formula; space group; theory; result
La₂MgPd₄As₃; P4̄m2; DFT (r2SCAN); "arsenic 4s occupation number per atom 1.6; arsenic 4s band centre (filled states only, Fermi level at zero) -11.56 eV; arsenic 4p occupation number per atom 3.7; arsenic 4p band centre (filled states only, Fermi level at zero) -3.62 eV"
Rb₄Ce₃PuSe₈; R3̄m; r²SCAN+rVV10; "distance to the convex hull 0.0 meV atom⁻¹; cohesive energy per atom 4.57 eV/atom; theoretical density 5.21 g/cc; heat of formation with spin-orbit effects included -1.961 eV/atom"